Within PBE+U, CoNbO8Sr4 (Cmmm) is found to have a unit cell volume (Z = 2) of 388.1 Å³. Si was studied in optB88-vdW, where its unit cell volume (8 atoms) equals 163.0 Å³. MnFeF5 (P21/c) was studied in DFT-HSE06, where its unit cell volume equals 371.8 Å³ and its number of atoms in the cell equals 28. PSiW2 (P4mm) was studied in r²SCAN-L, where its unit cell volume (4 atoms) equals 56.28 Å³ and its volume per atom equals 14.07 Å³. Ba5O2Se4Sr (C2/m) was studied in DFT-HSE06, where its unit cell volume equals 738.5 Å³ and its number of atoms in the cell equals 24. Within DFT-r2SCAN, CaO6TeZr (P312) is found to have a unit cell volume of 123.3 Å³, a number of atoms in the cell of 9 and a volume per atom of 13.70 Å³. Within DFT-PBEsol, Ca3Sb2 (P-3m1) is found to have a unit cell volume (5 atoms) of 160.0 Å³ and a volume per atom of 32.00 Å³. Within DFT-r2SCAN, Ca2Te3Y (P-3m1) is found to have a unit cell volume (12 atoms) of 375.2 Å³.